Computed values

Nb₂YSi₂ in No. 139 / r2SCAN / shortest Si–Si distance: 2.38 Å / nearest-neighbour bond length d(Nb–Si): 2.65 Å / nearest-neighbour bond length d(Y–Si): 3.08 Å
LaSr₂Te₃ in No. 164 / r2SCAN+rVV10 / density of states at the Fermi level with spin-orbit coupling: 0.32 per eV per atom
amorphous As₄₃Si₉Te₄₈ / r2SCAN+D3 (remark: a learned potential made the glass) / calculated band gap excluding tail states: 1.116 eV
IrRh₅ in No. 123 / r2SCAN / c-axis resistivity–mean free path product: 4.221 10⁻¹⁶ Ω m²
ZnSnSb₂(100) (I4̄2d) covered by CuAlTe₂(001) (I4̄2d) / r2SCAN+rVV10 (remark: not checked against measurements) / valence band step from ZnSnSb₂ to CuAlTe₂: -0.12 eV / conduction band step from ZnSnSb₂ to CuAlTe₂: 1.39 eV
CuBC₄N₄ in No. 215 / r2SCAN / highest LO frequency of the IR-active modes: 2291 cm^-1
NiPt3B2 in C2/m / r2SCAN / Drude plasma energy ħΩ_p: 5.56 eV / rms electron group velocity at EF: 7.17 ×10⁵ m/s / ρ0 × λ: 12.0 ×10⁻¹⁶ Ω m² / minimum plasma energy ħω_p: 5.36 eV / highest plasma frequency ωp in any direction: 5.66 eV / product of bulk resistivity and mean free path (ρ0λ) along the optimal axis: 11.5 ×10⁻¹⁶ Ω m²
Ag₂SrO₂ in No. 141 / r2SCAN / volumetric mass density: 6.68 g/cm3 / formation energy with respect to competing phases: 49 meV/atom / cohesive energy: 3.92 eV per atom